Tl2MoO6 (P-1) by r2SCAN → cell volume V 242.8 Å³, number of formula units Z 2
Cu2MoO3 (Immm) by r2SCAN → cell volume V 138.6 Å³, number of atoms in the cell 12
monoclinic HfNa2O3 (C2/m, no. 12) by r2SCAN → cell volume V 293.5 Å³, number of formula units Z 4
rhombohedral Sr2OS (R-3m, no. 166) by r2SCAN → cell volume V (hexagonal axes) 264.4 Å³, number of formula units Z 3
hexagonal Al2MgC2 (P6_3mc, no. 186) by r2SCAN → cell volume V (10 atoms) 121.7 Å³
orthorhombic CuO2 (Immm, no. 71) by HSE06 → cell volume V (Z = 4) 124.0 Å³
InGaS2 (P63mc) by vdW-DF-cx → cell volume V 191.2 Å³, number of formula units Z 2
tetragonal LiSbS2 (P4/mmm, no. 123) by PET-MAD-S 1.6 (machine-learned potential) → cell volume V (4 atoms) 79.77 Å³, volume per atom 19.94 Å³
monoclinic BaGe2S5 (C2, no. 5) by r2SCANh → cell volume V 407.0 Å³, number of atoms in the cell 16
orthorhombic Al5Pt3Si (Imm2, no. 44) by PBEsol → cell volume V 302.0 Å³, number of formula units Z 2, volume per atom 16.78 Å³
rhombohedral Bi2CuK5 (R-3m, no. 166) by PBEsol → cell volume V (hexagonal axes) 879.0 Å³, number of formula units Z 3
Li5Ni4GaTi2O12 (C2) by r2SCAN → cell volume V (48 atoms) 418.1 Å³
tetragonal GaTlTe2 (I4/mcm, no. 140) by PBEsol → cell volume V 471.9 Å³, number of formula units Z 4, volume per atom 29.49 Å³
monoclinic NpU2Cs3Se6 (C2/m, no. 12) by r2SCAN+rVV10 → cell volume V (Z = 2) 813.8 Å³, volume per atom 33.91 Å³
tetragonal Ga3InP2Sb2 (P-4m2, no. 115) by PET-OMAD-S (machine-learned potential) → cell volume V 202.4 Å³, number of formula units Z 1, volume per atom 25.30 Å³
rhombohedral PbSnGa2Se2 (R3m, no. 160) by SCAN+rVV10 (remark: doubtful: the cells may differ in a second way, such as a distortion that only some of them made, so their differences needn't come from the stated change) → cell volume V (hexagonal axes, Z = 3) 467.7 Å³
Zr3Ir2AuAl3 (P-62m) by PET-MAD-S 1.6 (machine-learned potential) → cell volume V 159.1 Å³, number of formula units Z 1
δ-ZrH2 (Fm-3m) by PET-MAD-S 1.6 (machine-learned potential) → cell volume V 113.2 Å³, number of atoms in the cell 12
monoclinic C12H32N2S9 (C2, no. 5) by HSE06+D3(BJ) → cell volume V (110 atoms) 1269 Å³, volume per atom 11.54 Å³
trigonal ScIn2N3 (P-3m1, no. 164) by PBEsol → cell volume V 72.64 Å³, number of formula units Z 1
rhombohedral CuNb2C (R-3m, no. 166) by r2SCAN → cell volume V (hexagonal axes, Z = 3) 166.6 Å³, volume per atom 13.88 Å³
matlockite (PbClF) by r2SCANh → cell volume V 122.1 Å³, number of formula units Z 2
monoclinic NbTi5C3 (C2/m, no. 12) by r2SCAN → cell volume V 479.9 Å³, number of formula units Z 4
beta-brass (ZnCu) (Pm-3m, no. 221) by PET-OMat-S (machine-learned potential) → cell volume V 25.92 Å³, number of atoms in the cell 2
tetragonal Pd6RhCr (P4/mmm, no. 123) by r2SCAN (remark: doubtful) → cell volume V (8 atoms) 117.6 Å³
tetragonal Zn4Cu2Cd (I4/mmm, no. 139) by r2SCAN → cell volume V (14 atoms) 202.7 Å³, volume per atom 14.48 Å³
Ba4Mn3O7(BO3) (Amm2) by r2SCAN+U → cell volume V (36 atoms) 505.4 Å³
rhombohedral Tl3SbS3 (R3m, no. 160) by PBEsol → cell volume V (hexagonal axes, 21 atoms) 556.0 Å³
MgInBr3 (Pnma) by PBEsol → cell volume V 555.6 Å³, number of atoms in the cell 20
trigonal In6PAs4Sb (P3m1, no. 156) by r2SCAN → cell volume V 349.4 Å³, number of formula units Z 1, volume per atom 29.12 Å³
CsK3Tl4O4 (P1) by PBEsol → cell volume V 293.6 Å³, number of atoms in the cell 12, volume per atom 24.47 Å³
rhombohedral HgAsF6 (R-3, no. 148) by r2SCAN+rVV10 → cell volume V (hexagonal axes, Z = 3) 342.0 Å³